When Si on S's site in Tl2SiS3 (P-1) (site 2i at 0.48 0.75 1.0) is calculated with r²SCAN+rVV10 with HSE06 band edges, the E(0/+2) - E_VBM is 0.72 eV, the E_CBM - E(0/+2) is 1.92 eV, the E(-2/-1) - E_VBM is 1.77 eV and the E_CBM - E(-2/-1) is 0.87 eV.
We ran linear response in r²SCAN on Mg2Cd5In5 (C2/m, #12) and found that its electron-phonon coupling constant λ (r2SCAN) is 0.74.